* Y₂Si (Pnma): r²SCAN unit-cell volume (Z = 4) 306.6 Å³, volume per atom 25.55 Å³
* In₂Al₃N₅ (I4̄m2): GGA-PBEsol unit-cell volume 245.9 Å³, number of formula units Z 2, volume per atom 12.29 Å³
* SrFe₂Al₄Si₂ (P4/mmm): r²SCAN unit-cell volume 145.7 Å³, number of atoms in the cell 9
* CoPt₂NiGe₄ (Pm): GGA-PBEsol unit-cell volume (8 atoms) 116.1 Å³
* K₃NbS₄ (Pnma): r2SCAN+rVV10 unit-cell volume (32 atoms) 916.8 Å³, volume per atom 28.65 Å³
* CaTh2Ni2 (P-6m2): r²SCAN unit-cell volume (Z = 1) 142.3 Å³
* Dy3NiAl3Si2 (P-62m): GGA-PBE unit-cell volume (9 atoms) 169.8 Å³
* TmTi₃₁C₃₂ (Cm): r²SCAN unit-cell volume 1339 Å³, number of formula units Z 2